{"compound": "tetragonal RhMg2", "space_group": "I4/mcm", "method": "WC", "theoretical band gap [eV]": 0.0}
{"compound": "hexagonal Ag2Cu3Sr", "space_group": "P6/mmm", "method": "LDA (VWN)", "theoretical band gap [eV]": 0.0}
{"compound": "monoclinic CaBaN4", "space_group": "C2", "system": "-1% (001) biaxial strain", "method": "r2SCAN", "lowest optical phonon at the zone centre (negative if imaginary) [cm⁻¹]": 123.1}
{"compound": "tetragonal Pd3Sc2Y", "space_group": "P4/mmm", "method": "r2SCAN", "density [g/cm³]": 7.25, "energy above competing phases [meV/atom]": 18, "cohesive energy [eV/atom]": 4.97, "states at Fermi level [per eV per atom]": 0.63}
{"compound": "rhombohedral In3BiSr2O8", "space_group": "R3m", "method": "r2SCAN", "mean on site force constant (Sr) [N/m]": 147, "mean on site force constant (Bi) [N/m]": 249, "mean on site force constant (In) [N/m]": 243, "mean on site force constant (O) [N/m]": 148}
{"compound": "orthorhombic SnHgAg2Se2Te2", "space_group": "Fmm2", "method": "PBEsol", "lowest optical phonon at the zone centre (negative if imaginary) [cm⁻¹]": 17.44, "mean lattice thermal conductivity at 300 K [W/(m K)]": 0.721, "mean lattice thermal conductivity at 300 K with a single isotope of each element [W/(m K)]": 0.722}
{"compound": "monoclinic WNiMg2O6", "space_group": "P21/c", "method": "r²SCAN+U", "bulk modulus [GPa]": 167}
{"compound": "a-As21Se79 (at.%)", "method": "r²SCAN+rVV10", "remark": "a learned potential made the glass", "harmonic heat capacity (500 K) [J/(g K)]": 0.314, "harmonic heat capacity (600 K) [J/(g K)]": 0.315}
{"compound": "trigonal AmGaTeO6", "space_group": "P-31c", "method": "r2SCAN", "site moments (Am) [μB]": 5.50}
{"compound": "tetragonal CuNiPd", "space_group": "I4mm", "system": "(110) face, 5.6 Å thin film", "method": "PBEsol+DMFT", "largest lasting moment of a d shell in the paramagnet [μB]": 0.885, "largest instantaneous moment of a d shell [μB]": 1.040}
{"compound": "monoclinic CsSb2F7", "space_group": "C2/c", "method": "HSE06", "theoretical band gap [eV]": 5.8}
{"compound": "monoclinic Y6GeBi2Te3", "space_group": "C2/m", "method": "r²SCAN+rVV10", "plasma frequency [eV]": 3.47, "rms Fermi velocity [×10⁵ m/s]": 6.44, "resistivity times mean free path [×10⁻¹⁶ Ω m²]": 27.1, "lowest plasma frequency [eV]": 3.32, "highest plasma frequency [eV]": 3.69, "resistivity times mean free path along best axis [×10⁻¹⁶ Ω m²]": 24.9}